Simulation summary

Within r2SCAN, BaCuF$_{5}$ (#74) is found to have a b-axis electron effective mass of 1.8 mₑ.
a film of HfC(100) on cubic CuI(100), coincidence cell 2 was studied in r²SCAN+rVV10 (remark: this method failed a lab check: work of separation), where its work of separation equals 0.879 J/m².
a tetragonal MoO$_{2}$(100) contact to RuAl$_{2}$(101) was studied in r²SCAN+rVV10 with HSE06 band edges (remark: this method failed a lab check: a barrier's change between two metals on one substrate), where its electron injection barrier equals 0.73 eV and its hole injection barrier equals -0.14 eV.
Within LDA, YSnGe (#194) (remark: doubtful: it includes the strain energy of another functional's geometry) is found to have an E$_{f}$ of -0.38 eV/atom.
Within r2SCAN, NdTmS$_{3}$ (#11) is found to have a C$_{44}$ of 49.8 GPa, a C$_{55}$ of 33.7 GPa, a C$_{66}$ of 38.5 GPa, a C$_{15}$ of -6.3 GPa, a C$_{25}$ of -4.5 GPa and a C$_{35}$ of -1.7 GPa.
BaSrMgSbP (#36) (at 600 K) was studied in r²SCAN+rVV10, where its frequency at 50% cumulative lattice thermal conductivity equals 40 1/cm and its frequency at 90% cumulative lattice thermal conductivity equals 127 1/cm.
Within r²SCAN+U, MnAsO$_{4}$ (#9) is found to have an energy above the hull (EAH) of 72 meV/atom and a crystal density of 4.77 g/cc.
TiFeNiSn (F-43m) was studied in r2SCAN, where its density of electronic states at ε$_{F}$ equals 0.55 per eV per atom.